Simulation summary

We ran r2SCAN meta-GGA on Zn(OH)F in Pnma, orthorhombic and found that its magnetic moment per formula unit is 0.00 μB.

We ran r2SCAN meta-GGA on NaV2O4 in C2/m, monoclinic (remark: the magnetic order is undecided) and found that its magnetic moment per formula unit is 3.00 μB.

When Mn2PtPdNi2 in P4/mmm is calculated with DFT-LDA (remark: another spin order may be lower), the magnetic moment per formula unit is 7.88 μB.

When ScWCu2C in P1, triclinic is calculated with r2SCAN meta-GGA, the magnetic moment per formula unit is 0.00 μB.

We ran BLYP on TaNi7 in Fm-3m (remark: another spin order may be lower) and found that its magnetic moment per formula unit is 0.73 μB.

When AgRuO3 in Fd-3m, cubic is calculated with r2SCAN meta-GGA, the magnetic moment per formula unit is 0.00 μB.

We ran HSE06 hybrid DFT on HfFePd6 in P4/mmm, tetragonal (remark: not the ground state) and found that its magnetic moment per formula unit is 4.48 μB.

We ran r2SCAN+rVV10 on Tb(SH)S in P2_1/m, monoclinic (remark: 4f moments left out) and found that its magnetic moment per formula unit is 0.00 μB.

We ran vdW-DF on Al2CoCu2 in I4/mmm, tetragonal and found that its magnetic moment per formula unit is 0.37 μB.

We ran r2SCAN+rVV10 on Ca7Ti6Nb2O24 in R32, rhombohedral and found that its magnetic moment per formula unit is 0.00 μB.

When Hf2InB2 in P-6m2 is calculated with r2SCAN meta-GGA, the magnetic moment per formula unit is 0.00 μB.

When Sc2NiSe4 in Fd-3m, cubic is calculated with DFT (PBEsol) (remark: not the ground state), the magnetic moment per formula unit is 1.46 μB.